Calculated properties

2H-copper aluminum dioxide (No. 194) by PET-OMAD-S (machine-learned potential) => cell volume (8 atoms) 79.37 Å³
Cd2ZnSe3 (Cmc21) by PBEsol => cell volume V 624.1 Å³, number of atoms in the cell 24, volume per atom 26.01 Å³
cubic perovskite potassium bismuthate by r2SCAN+rVV10 => volume of the conventional unit cell (5 atoms) 72.75 Å³
rhombohedral Sc2Be2P3 (No. 166) by r²SCAN => volume of the conventional unit cell (hexagonal axes) 325.1 Å³, number of formula units Z 3
cubic ZnRh2In (No. 225) by TM => conventional cell volume 236.8 Å³, number of atoms in the cell 16, volume per atom 14.80 Å³
Mg3Ag2Te4 (P-43m) by PET-OMat-S (machine-learned potential) => cell volume V 285.4 Å³, number of formula units Z 1
LaYPt2In (P42/mnm) by r²SCAN => volume of the conventional unit cell 467.4 Å³, number of atoms in the cell 20
tetragonal Cs3TaO4 (No. 121) by r²SCAN => unit cell volume (Z = 2) 441.5 Å³
rhombohedral Na3In3RuO8 (No. 166) by r²SCAN => unit cell volume (hexagonal axes, Z = 3) 581.0 Å³
monoclinic Zn5S3Te2 (No. 5) by PBEsol => conventional cell volume (20 atoms) 446.7 Å³
tetragonal HfWO5 (No. 107) by PBEsol => volume of the unit cell 268.5 Å³, number of atoms in the cell 14
MgHfNi4 (F-43m) by revTPSS => cell volume (Z = 4) 307.4 Å³, volume per atom 12.81 Å³
monoclinic Pb15CrS48 (No. 8) by r2SCAN+rVV10 => unit cell volume (128 atoms) 3293 Å³
tetragonal Cr2Rh3 (No. 139) by PET-OMat-S (machine-learned potential) => cell volume (Z = 2) 131.5 Å³
monoclinic Be2GeSiN4 (No. 7) by r2SCAN+rVV10 => unit cell volume 139.4 Å³, number of formula units Z 2, volume per atom 8.710 Å³
tetragonal cadmium(II) telluride (No. 136) by Stillinger-Weber (force field) => unit cell volume (Z = 4) 294.4 Å³
Pd6GeSi2 (P-6) by PW91 => unit cell volume (Z = 1) 133.6 Å³
beta-HfNBr (R-3m) by PET-OMat-S+D3(BJ) (machine-learned potential) => unit cell volume (hexagonal axes) 328.2 Å³, number of formula units Z 6
trigonal Nb2Os (No. 164) by r2SCAN-L => cell volume V 99.66 Å³, number of atoms in the cell 6
orthorhombic Cu2HgGeTe2S2 (No. 42) by r²SCAN => unit cell volume 772.5 Å³, number of atoms in the cell 32
orthorhombic CuNCO (No. 63) by rVV10 (remark: doubtful: two programs disagree under rVV10) => volume of the unit cell 216.9 Å³, number of atoms in the cell 16
V2Ag (Fmmm) by rev-vdW-DF2 => cell volume V (Z = 4) 174.8 Å³, volume per atom 14.56 Å³
monoclinic Nb4CoPt3Al4 (No. 6) by r²SCAN => unit cell volume 185.4 Å³, number of atoms in the cell 12, volume per atom 15.45 Å³
WCu6Al5 (Cmmm) by r²SCAN => cell volume (Z = 2) 316.0 Å³, volume per atom 13.17 Å³